inverse perovskite OPbSr3, CB electrons by HSE06 + SOC -> maximum PF/τ at 900 K with a Seebeck coefficient of at least 100 μV/K in magnitude 21 ×10¹⁰ W/(m K² s)
Mg2O4Si (Fd-3m, no. 227) by r2SCAN meta-GGA -> energy above the ground-state hull 55 meV per atom, cohesion energy 5.80 eV atom⁻¹, ρ_calc 3.57 g/cc [experiment: density = 3.562 g/cm³ (ringwoodite)]
CeO4ScSr (Cmc21, no. 36) by r2SCAN+U -> 5d-projected electron count per Ce site in the occupied bands 1.2, normalized first moment of the occupied Ce 5d projected density of states about the VBM -4.13 eV, 4f-projected electron count per Ce site in the occupied bands 1.2, normalized first moment of the occupied Ce 4f projected density of states about the VBM -0.34 eV, 3d-projected electron count per Sc site in the occupied bands 1.2, normalized first moment of the occupied Sc 3d projected density of states about the VBM -4.26 eV
Au3RbSe2 (P-3m1, no. 164), CB electrons by HSE06 + SOC -> Seebeck coefficient at 900 K and a carrier concentration of 1e+18 cm⁻³ -588 μV K⁻¹, Seebeck coefficient at 900 K and a carrier concentration of 1e+19 cm⁻³ -391 μV K⁻¹, Seebeck coefficient at 900 K and a carrier concentration of 1e+20 cm⁻³ -211 μV K⁻¹, Seebeck coefficient at 900 K and a carrier concentration of 1e+21 cm⁻³ -100 μV K⁻¹
C10H7N5O2 (Cc) by r2SCAN+rVV10 -> stiffness coefficient c11 17.6 GPa, stiffness coefficient c12 8.9 GPa, stiffness coefficient c13 8.4 GPa, stiffness coefficient c22 26.8 GPa, stiffness coefficient c23 15.7 GPa, stiffness coefficient c33 22.2 GPa
Gd2Ge2O7(1 1 0) surface (C2/m, no. 12), top layer 2 O, then Gd, from the bulk band edges by HSE06 hybrid DFT -> VBM depth below vacuum 7.81 eV
W/BeTe (110) stack by r2SCAN with HSE06 band edges (remark: this method failed a lab check: a barrier's change between two contacts on one III–V crystal; this method failed a lab check: a barrier's change between two nitrides or other such compounds on Si or Ge) -> φBn 1.41 eV, φBp 1.00 eV
Cd2O7PV (Cm, no. 8) by r2SCAN meta-GGA -> 2p-projected electron count per O site in the occupied bands 5.0, normalized first moment of the occupied O 2p projected density of states about the VBM -2.57 eV
B2Os2Sm (Fddd, no. 70) by r2SCAN meta-GGA -> stiffness coefficient c11 297 GPa, stiffness coefficient c12 158 GPa, stiffness coefficient c13 199 GPa, stiffness coefficient c22 369 GPa, stiffness coefficient c23 119 GPa, stiffness coefficient c33 274 GPa
Ag2In2SeTe3 (C2, no. 5), temperature: 300 by r2SCAN meta-GGA -> κL along the highest-κ direction at room temperature (r2SCAN, BTE) 1.56 W/m·K, isotopically pure average lattice thermal conductivity at room temperature (r2SCAN, BTE) 1.46 W/m·K, Γ_4ph/Γ_total of heat-carrying phonons at room temperature (r2SCAN, BTE) 25.8 %, mean free path above which phonons carry half of the heat at room temperature (Boltzmann transport, r²SCAN) 110.9 nm, r2SCAN-BTE κl ∥ a at room temperature 1.44 W/m·K, r2SCAN lattice thermal conductivity κL in the b direction at room temperature from the phonon Boltzmann equation 1.41 W/m·K
CrInS3 (Cmc21, no. 36), 2D sheet, number of layers: 1 by r2SCAN+rVV10 -> E_vac − E_CBM 4.99 eV
F6LiSb (R-3, no. 148), F_i by HSE06 hybrid DFT -> (0/+1) charge transition level above the VBM 1.59 eV, (0/+1) charge transition level below the CBM 6.17 eV, (−1/0) charge transition level above the VBM 3.42 eV, (−1/0) charge transition level below the CBM 4.34 eV